First-principles data

[r2SCAN] L12 MnPd3 (Pm-3m, no. 221): magnetic moment = 0.00 μB per formula unit